Calculated properties

* Ba2HCl3 in No. 72: r2SCAN+rVV10 average Bader charge of Ba 1.57 e, average Bader charge of H -0.71 e, average Bader charge of Cl -0.81 e
* ZrPtNiZn in I-4m2: TPSS (remark: doubtful: it includes the strain energy of another functional's geometry) E_form -0.61 eV per atom
* Hf6Rh7Al16 in No. 225: r²SCAN shear modulus G 76.2 GPa, Young's modulus (Y) 197 GPa, Poisson ratio 0.29, ρ 8.10 g cm⁻³, modulus of hydrostatic compression 158 GPa, universal anisotropic index 0.65
* ZrNi6Al in No. 123, at 4 GPa: MACE-MPA-0 (machine-learned potential) lowest ω_opt(Γ) (< 0 if imaginary) 130.1 1/cm